Formula  Symmetry  Theory  Result
In<sub>5</sub>Bi<sub>3</sub>  I4/mcm  r2SCAN+rVV10  unit-cell volume 901.4 Å³; number of atoms in the cell 32
WCo  P4/mmm  PBEsol  unit-cell volume (2 atoms) 25.43 Å³; volume per atom 12.72 Å³